Calculations on tetragonal Rh2ZrGa in #139 with r2SCAN yield a g(E_F) of 0.26 per eV per atom. With r2SCAN, we obtain for tetragonal Cu2NiSi in #119 a g(E_F) of 0.39 per eV per atom. Calculations on tetragonal Y2VNi9 in #123 with r2SCAN yield a g(E_F) of 0.32 per eV per atom. Calculations on tetragonal AgAuSn4 in #119 with r2SCAN yield a g(E_F) of 0.44 per eV per atom. Calculations on orthorhombic In3SbS2 in #31 with r2SCAN+rVV10 yield a g(E_F) of 0.31 per eV per atom. Calculations on La5CoSb2 in Pbam with r2SCAN+rVV10 yield a g(E_F) of 0.73 per eV per atom. Calculations on Ca3Pt4Cd8 in Fm-3m with r2SCAN yield a g(E_F) of 0.45 per eV per atom. With r2SCAN, we obtain for orthorhombic Sr2NiCuSn4 in #38 a g(E_F) of 0.39 per eV per atom. Calculations on monoclinic Mg2AgGa2Al2 in #12 with r2SCAN yield a g(E_F) of 0.30 per eV per atom. With r2SCAN, we obtain for tetragonal CoPt in #141 a g(E_F) of 0.70 per eV per atom. Calculations on orthorhombic Ca3Pd3Ga2 in #63 with r2SCAN yield a g(E_F) of 0.51 per eV per atom. Calculations on orthorhombic Ta5V in #63 with r2SCAN yield a g(E_F) of 0.49 per eV per atom. Calculations on Mg2CuIn2 in Ibam with r2SCAN yield a g(E_F) of 0.39 per eV per atom. Calculations on monoclinic Pd4Pt3Cu in #12 with r2SCAN yield a g(E_F) of 1.36 per eV per atom. With r2SCAN, we obtain for monoclinic La2VN3 in #15 a g(E_F) of 0.30 per eV per atom. With r2SCAN, we obtain for MgRh2Pt in Imma a g(E_F) of 0.74 per eV per atom.